Al5Cu2NiCoRu [Amm2, No. 38], -3.6% uniaxial strain along [001] by DFT-PBEsol → magnetization M 0.00 μB/atom
KLiSnCl6 [P-31c] by r2SCAN+rVV10 → hull distance 29 meV/atom, E_coh 3.24 eV/atom, crystallographic density D_x 2.57 g cm⁻³, E_form (SOC) -1.691 eV/atom
I4/mmm VNi3(101)/F-43m GaP(110) interface by r2SCAN+rVV10 → shortest interatomic distance across the interface 2.26 angstrom, interfacial dipole energy -0.20 eV
Ga2ZnSeS3 [P1, No. 1] by DFT-r2SCAN → Froehlich coupling parameter of the electron polaron 0.555, electron polaron stabilization energy 21 meV, polaron-renormalized electron effective mass 0.25 m0, hole polaron coupling constant (Froehlich alpha) 1.12, binding energy E_pol of a hole polaron 42 meV, average ħω_LO 37 meV
Fe3AuO [Cmcm] by DFT-r2SCAN → shortest Fe–O distance 2.04 angstrom, shortest Fe–Au distance 2.61 angstrom
Bi2LiK2Rb2Cs [R-3m, No. 166] by DFT-r2SCAN → conduction-band effective mass 0.14 m0
Li2GeTe3 [Imm2, No. 44] by DFT-r2SCAN → mean atomic volume 30.3 Å³ per atom
kieserite-type NiSeO4·H2O by r2SCAN+U → constant-volume specific heat capacity at 298 K 0.623 J g⁻¹ K⁻¹
Zn13Cu [C2/m, No. 12] by DFT-r2SCAN → unscreened free-carrier plasma energy ħω_p 6.58 eV, minimum unscreened plasma energy over polarizations 6.02 eV, lowest plasmon energy 12.41 eV, localized surface plasmon resonance quality factor −ε_1/ε_2 at 633 nm 0.90, percentage of solar radiation absorbed by an opaque slab 20 %, visible light transmission (VLT) through a 10 nm film 9 %
4H-SnSe2 [P63mc], electrons by HSE06 + spin-orbit coupling → (PF/τ)_max (300 K) 7.9 ×10¹⁰ W/(m K² s), (PF/τ)_max (600 K) 22 ×10¹⁰ W/(m K² s), (PF/τ)_max (900 K) 42 ×10¹⁰ W/(m K² s)
Zn2IrSr2 [C2/m, No. 12] by DFT-r2SCAN → ρλ product along the least favorable axis 43.1 ×10⁻¹⁶ Ω m²
C21H25NO6 [P1, No. 1] by r2SCAN+rVV10 → number of electrons in occupied 2p states per N atom 3.8, occupied N 2p band center relative to the valence band maximum -4.77 eV
Nb3Ru [Pm-3n] by DFT-r2SCAN (remark: metallic, and in good metals electrons carry most of the heat) → electronic thermal conductivity from the Wiedemann–Franz law at 300 K 27 W m-1 K-1, Pugh's ductility index (B/G) 2.77, v_l 5.91 km/s, transverse wave speed c_T 2.92 km/s, average speed of sound 3.27 km/s, Debye temperature θ_D 379 K, minimum phonon thermal conductivity 0.99 W m-1 K-1
PtSi2 [Pnnm, No. 58] by DFT-r2SCAN → CIELAB lightness L* 69, CIE 1976 a* coordinate 0.00, CIE 1976 b* coordinate -7, chroma (C*_ab) 7
P63/mmc Ti2GaN(0001)/P6/mmm TaB2(10-11) interface by r2SCAN+rVV10 → interface separation energy 4.88 J/m², shortest interatomic distance across the interface 2.23 angstrom, contact potential difference Φ(film) − Φ(substrate) 0.345 eV
Pt5Pd2Co [I4/mmm, No. 139] by DFT-PBEsol → electronic mean free path λ at T = 300 K weighted by contribution to the current 3.5 nm, abs((j_↑ − j_↓)/(j_↑ + j_↓)) 0.0 %
VCsP2S7 [C2, No. 5], at 300 K by DFT-r2SCAN → third- to second-order force ratio F_3/F_2 in percent at classical thermal displacements 17, four-phonon share of heat-carrying phonon scattering in per cent 21, percent of lattice heat conduction due to interband phonon tunneling 26
Fe2P-type Pt2Ge by DFT-r2SCAN → shear modulus μ 33.1 GPa, modulus of elasticity 93.8 GPa, Poisson's ratio 0.42, crystallographic density D_x 16.6 g cm⁻³, bulk modulus 191 GPa, universal elastic anisotropy (A_U) 2.7
Mn3Ni2O8 [C2/m, No. 12] by r2SCAN+U → degree of cancellation of the positive thermal expansivity contribution by negative-γ phonon modes at T = 300 K (Hubbard-corrected r2SCAN) 1 %, average linear thermal expansion coefficient at 300 K from r2SCAN+U in the full quasi-harmonic approximation 6.6 ppm/K
TlNi6Pr12 [Im-3, No. 204] by DFT-r2SCAN → formation energy per atom -0.24 eV/atom
Mg2SiO4 [P-3m1, No. 164], -1.6% biaxial strain in the (0001) plane by rMS-RPBEl → hole eff. mass (directional harmonic avg.) 3.485 m0, E(ε) − E(0) 4.343 meV/atom, mean biaxial stress (tension positive) -3.775 GPa
In5IrY(001) surface [P4/mmm, No. 123], terminated by 2 In, with Ir beneath by DFT-r2SCAN → work function 4.09 eV
BeCdSn2As4 [I-42m], (110) surface, ending in half a plane of As over 2 Sn, from the bulk band edges by DFT-HSE06 → VBM depth below vacuum 4.89 eV
a-Se88As12 by DFT-r2SCAN (remark: a learned potential made the glass) → dielectric constant κ (static) 8.497